First-principles data

DFT-HSE06 run on chalcopyrite copper gallium telluride (I-42d) finished: unit cell volume = 442.2 Å³, number of atoms in the cell = 16, volume per atom = 27.64 Å³
DFT-PBE run on Ga₃PSb₂ (Imm2) finished: unit-cell volume (Z = 2) = 319.4 Å³, volume per atom = 26.62 Å³
DFT-r2SCAN run on LaZr2Ga2 (I4/mmm) finished: unit cell volume = 237.7 Å³, number of atoms in the cell = 10
PET-OMAD-S (machine-learned potential) run on IrPt₄Al₇ (P2/m) finished: unit cell volume = 203.2 Å³, number of atoms in the cell = 12